Computed values

Mg4RhAu in P4/mmm; HSE06; unit cell volume 106.8 Å³; number of atoms in the cell 6; volume per atom 17.81 Å³
Mg<sub>4</sub>Sb<sub>2</sub>O<sub>9</sub> in P-3c1, no. 165; HSE06; volume of the unit cell 322.2 Å³; number of formula units Z 2
AlGaAu in F-43m, no. 216; PBEsol; unit-cell volume 219.4 Å³; number of atoms in the cell 12; volume per atom 18.29 Å³
Ga<sub>2</sub>NiRh<sub>3</sub> in P-3m1, no. 164; r2SCAN; unit cell volume 78.91 Å³; number of formula units Z 1
GaPd<sub>2</sub> in P-1, no. 2; r2SCAN+D3(BJ); cell volume V (6 atoms) 86.61 Å³
Ga<sub>3</sub>AsSb<sub>2</sub> in P3m1, no. 156; HSE06; cell volume 161.6 Å³; number of formula units Z 1; volume per atom 26.93 Å³
tellurium(IV) oxide (TeO<sub>2</sub>) in Fdd2, no. 43; r2SCAN+rVV10; conventional cell volume 369.4 Å³; number of formula units Z 8; volume per atom 15.39 Å³
Zn<sub>3</sub>CdSe<sub>2</sub>Te<sub>2</sub> in R3m, no. 160; HSE06; conventional cell volume (hexagonal axes) 659.7 Å³; number of formula units Z 3